Calculated properties

Co8AlO4(PO4)3F4 in P1, triclinic by r²SCAN+U => formation energy from the elements -2.05 eV per atom